First-principles data

Task: estimate the r2SCAN+rVV10 result for monoclinic Na2GeP2Se6 (space group C2/m).
Answer: cell volume (Z = 2) 567.8 Å³